Calculated properties

1. magnesium germanium arsenide (MgGeAs2) (space group Pna21, orthorhombic): HSE a 7.028 Å, lattice parameter b 8.384 Å, unit-cell parameter c 6.735 Å, density 4.131 g/cm^3, average nearest-neighbor distance 2.470 Å